At the DFT-PBEsol level, LiNbO3-type SnMnO3 (remark: not the ground state) shows a unit-cell volume (hexagonal axes, Z = 6) of 353.4 Å³ and a volume per atom of 11.78 Å³.

At the DFT-PBE level, orthorhombic GaIn2AsSb2 in Imm2 shows a cell volume V (Z = 2) of 380.3 Å³.

At the r²SCAN+rVV10 level, monoclinic GeO in P21/c shows a cell volume V of 122.2 Å³ and a number of atoms in the cell of 8.

According to OFR2, cubic InRh2Ta in Fm-3m has a unit cell volume of 255.7 Å³, a number of atoms in the cell of 16 and a volume per atom of 15.98 Å³.

According to PET-OMAD-S (machine-learned potential), tetragonal GaPtZr4 in I422 has a volume of the conventional unit cell of 235.4 Å³ and a number of atoms in the cell of 12.

According to DFT-PBEsol, triclinic In2ZnMgSi2N6 in P1 has a volume of the unit cell of 143.2 Å³, a number of formula units Z of 1 and a volume per atom of 11.94 Å³.

At the DFT (LDA) level, tetragonal InRh2Ta2 in I4/mmm shows a volume of the unit cell of 161.8 Å³, a number of formula units Z of 2 and a volume per atom of 16.18 Å³.

At the MS-B86bl level, orthorhombic AlV5 in Cmmm shows a cell volume V (12 atoms) of 164.4 Å³.